Simulation summary

Task: estimate the DFT-r2SCAN result for GaPtZn (space group P4_2/mmc).
Answer: ε_2^inter(3 eV) 5.9 and ε_2^inter(5 eV) 4.7

Q: What does PBEsol+SOC give for InPtSc (space group P-62m)?
A: The resistivity ρ at 300 K is 63 μΩ-cm.

Task: estimate the DFT-PBEsol result for the CoFe5Mn2 (11-20) surface (space group P3m1) (6.1 Å thick film) (remark: doubtful).
Answer: density of states within about 0.2 eV of the Fermi energy 1.275 states/eV per atom, spin polarisation near the Fermi level 7.77 % and largest atomic spin magnetic moment 3.028 μ_B

Task: estimate the r2SCAN+rVV10 result for the (010) surface of K2InAlSn4 (space group Cc).
Answer: workfunction 3.2 eV